Crystal & Space group & Case & Functional & Remark & Thermopower S with 1e+18 carriers/cm³ at 600 K [uV/K] & Thermopower S with 1e+19 carriers/cm³ at 600 K [uV/K] & Thermopower S with 1e+20 carriers/cm³ at 600 K [uV/K] & Thermopower S with 1e+21 carriers/cm³ at 600 K [uV/K] \\
\hline
m-lithium zirconate & - & electrons & r2SCAN + SOC & - & -596 & -400 & -217 & -99 \\
cubic strontium yttrium oxide (SrY2O4) & Fd-3m, cubic & holes & HSE06 + SOC & - & 795 & 597 & 399 & 202 \\
BaZrWO6 & P-31c & holes & HSE06 + SOC & - & 653 & 456 & 268 & 125 \\
antifluorite magnesium stannide & Fm-3m, cubic & holes & r2SCAN + SOC & The undoped crystal's own electrons and holes change the coefficient by 10 μV/K or more up to 10¹⁹ per cm³ at 300 K, up to 10²⁰ at 600 K and up to 10²⁰ at 900 K, and the second set's often at heavier doping and lower temperature too. Those values, of which some even have their sign reversed, hang on the gap, and on giving electrons and holes the same relaxation time. r2SCAN usually makes a gap too narrow. HSE06 gives these bands a gap of 0.03 eV & -42 & 2 & 142 & 62 \\
triclinic RbVO2(IO3)2 & P-1, triclinic & electrons & r2SCAN + SOC & The electrons are so heavy that they may hop rather than move in bands, which the calculation assumes & -753 & -554 & -356 & -154 \\
half-Heusler TaRuSb & - & holes & r2SCAN + SOC & The undoped crystal's own electrons and holes change the coefficient by 10 μV/K or more up to 10¹⁹ per cm³ at 900 K, and the second set's often at heavier doping and lower temperature too. Those values hang on the gap, and on giving electrons and holes the same relaxation time. HSE06 gives these bands a gap of 1.27 eV & 694 & 501 & 308 & 144 \\
BaGeS2 & P21/c & electrons & HSE06 + SOC & - & -641 & -444 & -255 & -110 \\
Cu2ZnGeTe4 & I-4 & electrons & HSE06 + SOC & - & -284 & -281 & -125 & -60 \\
layered LiRhO2 & R-3m & holes & HSE06 + SOC & - & 844 & 646 & 447 & 250 \\
monoclinic ordered MgSiAs0.5P1.5 & C2, monoclinic & holes & HSE06 + SOC & - & 623 & 430 & 266 & 137 \\
skutterudite IrP3 & Im-3 & electrons & r2SCAN + SOC & The undoped crystal's own electrons and holes change the coefficient by 10 μV/K or more up to 10¹⁹ per cm³ at 600 K and up to 10²⁰ at 900 K, and the second set's often at heavier doping and lower temperature too. Those values, of which some even have their sign reversed, hang on the gap, and on giving electrons and holes the same relaxation time. r2SCAN usually makes a gap too narrow. HSE06 gives these bands a gap of 0.78 eV & 109 & -404 & -324 & -136 \\
ZrGeF6 & P2/c & electrons & HSE06 + SOC & - & -772 & -574 & -376 & -180 \\